Simulation summary

Compound & Space group & Theory & Remark & Magnetic moment [μB/formula unit] \\
\hline
CdHg$_{3}$S$_{4}$ & I-42m & HSE06+D3 & - & 0.00 \\
GeS & R3m & PBEsol & - & 0.00 \\
PdSr & Cmcm & r2SCAN & - & 0.00 \\
CoFe$_{4}$Ni & P4/mmm & r2SCAN & - & 14.08 \\
Cs$_{3}$Li$_{2}$O$_{10}$Y$_{5}$ & P3m1 & r2SCAN & - & 0.00 \\
CuCo2O4 & I41/amd & r2SCAN & - & 0.00 \\
Br$_{2}$Sn & Fm-3m & r²SCAN+rVV10 & - & 0.00 \\
BaIn$_{6}$Pd & P4/mmm & r2SCAN & - & 0.00 \\
Cr$_{2}$NbO$_{8}$V & P2/m & PBEsol & another spin order may be lower & 6.0 \\
Sc(AsF6)F2 & P-1 & HSE06+D3 & - & 0.00 \\
HfO$_{8}$TiVZr & Cmm2 & PBEsol+U & another spin order may be lower & 1.00 \\
CoSn & Pm-3m & r2SCAN & another spin order may be lower & 0.99 \\
As$_{2}$BeK$_{4}$ & R-3m & HSE06 & - & 0.00 \\
Fe$_{8}$GaHf$_{3}$ & R3m & r2SCAN & - & 15.30 \\
Ga$_{2}$GeMgMo$_{2}$O$_{10}$ & P2/c & r2SCAN & - & 0.00 \\
BaNiZn2Ga & P4/mmm & r2SCAN & - & 0.51 \\
Li2IrPt & R-3m & r²SCAN+rVV10 & - & 0.00 \\
Ni$_{3}$P & I-4 & r2SCAN & - & 0.00 \\
MoB2S4 & R-3m & r²SCAN+rVV10 & - & 0.00 \\
UAgSb2 & P4/nmm & HSE06 & another spin order may be lower & 2.78 \\
Ti4CoS8 & C2/m & r2SCAN & - & 1.42 \\
F$_{6}$LiRh & R-3 & r2SCAN & - & 0.00 \\
GaNV$_{2}$ & P6$_{3}$/mmc & r2SCAN & - & 0.00 \\
AgAl$_{4}$CoPt$_{2}$ & Pmmm & PBEsol & another spin order may be lower & 0.72 \\
In$_{2}$Ni$_{3}$O$_{8}$V & R-3m & r2SCAN & another spin order may be lower & 7.0 \\
Br$_{3}$CrK & P2$_{1}$/c & r2SCAN & - & 0.00 \\
Hf$_{3}$N$_{16}$Sc$_{8}$ZnZr$_{4}$ & R3m & r2SCAN & - & 0.00 \\
NbO$_{32}$W$_{7}$Zn$_{16}$ & C2 & r²SCAN+U & - & 0.00 \\
SSe$_{2}$Tl$_{2}$ & Cmc2$_{1}$ & r²SCAN+rVV10 & - & 0.00 \\
rubidium molybdenum chloride (RbMoCl₆) & R3̄m, no. 166 & optPBE-vdW & another spin order may be lower & 1.00 \\
Cu$_{3}$LaO$_{12}$Pd$_{4}$ & Im-3 & r²SCAN+U & - & 3.19 \\
Li$_{3}$O$_{4}$P & P-43m & r2SCAN & - & 0.00 \\